First-principles data

When monoclinic La2InAlO6 in No. 14 is calculated with r2SCAN, the E_hull is 37 meV/atom, the cohesive energy (E_coh) is 6.26 eV atom⁻¹ and the density is 6.85 g/cm^3.

We ran r2SCAN with spin–orbit coupling on In2VTe4 in P-3m1 and found that its magnetocrystalline anisotropy coefficient is -0.21 MJ/m³ and its magnetocrystalline anisotropy energy is -0.30 meV per magnetic atom.

We ran PBEsol on rhombohedral La2Fe17 in No. 166 (+1% biaxial strain in the (0001) plane) and found that its total magnetic moment per atom is 1.6 μB per atom.

When orthorhombic Ti4CSb2 in No. 55 is calculated with r2SCAN, the bulk resistivity times mean free path along the axis where the product is largest is 31.5 ×10⁻¹⁶ Ω m².

We ran PET-OMat-S (machine-learned potential) on monoclinic Cd5SnS5Se in No. 6 and found that its atomic volume is 22 Å³ per atom.

We ran r2SCAN on ZrTiZnGa in I-4m2 (-1.2% biaxial strain in the (001) plane) and found that its N(E) within ~0.2 eV of EF is 0.741 states/eV per atom, its mean Fermi speed is 3.417 10⁵ m/s, its total energy per atom referenced to zero strain is 2.239 meV/atom and its average in-plane normal stress (+ tensile, − compressive) is -1.665 GPa.

We ran r2SCAN on Ta5VC3 in P31m and found that its enthalpy of formation is -0.6 eV atom⁻¹.

We ran r2SCAN on hexagonal Hf2NiP2 in No. 194 and found that its computed electronic band gap Eg with SOC included is 0.00 eV.

We ran MACE-MPA-0 (machine-learned potential) on MnFe2Ni in R-3m (remark: without LO-TO splitting) and found that its ω_max(Γ) is 237 1/cm.

When triclinic C9H16N2O3 in No. 2 is calculated with r2SCAN+rVV10, the dNN(H–O) is 0.98 Å, the dNN(C–H) is 1.09 Å, the dNN(C–O) is 1.23 Å and the dNN(C–N) is 1.34 Å.

When a (111)-oriented surface of monoclinic SbSe2 in No. 12 (outermost layer Se, subsurface Se and Sb, from the bulk band edges) is calculated with r2SCAN+rVV10, the surface electron affinity is 4.5 eV.

When Ra8Hg4Sn3Bi in Pm-3m is calculated with r2SCAN, the logarithmic moment ω_log of the Eliashberg spectral function at the r2SCAN level is 5.3 meV and the r2SCAN-calculated λ × mean-squared phonon energy is 11 meV².

When trigonal Cd3HgZn2S6 in No. 156 is calculated with PET-OMat-S (machine-learned potential), the lowest optical phonon frequency at Γ (imaginary shown as negative) is 25.02 1/cm, the average lattice thermal conductivity at 300 K is 2.869 W/(m·K), the lattice thermal conductivity perpendicular to the c axis at 300 K is 3.308 W/(m·K), the c-axis κ_lat at 300 K is 1.992 W/(m·K) and the average lattice thermal conductivity of the isotopically pure crystal at 300 K is 2.942 W/(m·K).

We ran r2SCAN with HSE06 band edges on an O-site vacancy in triclinic SrGeO3 in No. 2 (site 2i at 0.04 0.41 0.4, in the growth that favours it most) (remark: further charges may be stable) and found that its defect formation energy of the +2 charge state for EF at the valence band edge is -4.24 eV, its defect formation energy of the +1 charge state for EF at the valence band edge is -1.65 eV and its defect formation energy of the 0 charge state for EF at the valence band edge is 0.39 eV.

When orthorhombic Cu2SnTe3 in No. 44 (+0.5% biaxial strain in the (010) plane) is calculated with r2SCAN+SOC, the atomic volume is 29 Å³ per atom.

Measurements on CuGaSe2 (I-42d) find a bulk modulus of 71 GPa (chalcopyrite). We ran AFQMC, under hydrostatic pressure on chalcopyrite CuGaSe2 in No. 122 (on the r2SCAN structure) (remark: in a supercell of 8 atoms, carried to the infinite crystal by the RPA) and found that its incompressibility is 78 GPa.